First-principles data

crystal & space group & system & theory & remark & Seebeck coefficient at 900 K and a carrier concentration of 1e+18 cm⁻³ [μV/K] & Seebeck coefficient at 900 K and a carrier concentration of 1e+19 cm⁻³ [μV/K] & Seebeck coefficient at 900 K and a carrier concentration of 1e+20 cm⁻³ [μV/K] & Seebeck coefficient at 900 K and a carrier concentration of 1e+21 cm⁻³ [μV/K] \\
\hline
CaAlO$_{4}$B & Ccc2 & holes & HSE06+SOC & The holes are so heavy that they may hop rather than move in bands, which the calculation assumes & 877 & 679 & 481 & 284 \\
Cr$_{2}$CaSrO$_{8}$ & I$\bar{4}$m2 & holes & r²SCAN+SOC & The holes are so heavy that they may hop rather than move in bands, which the calculation assumes & 892 & 694 & 496 & 298 \\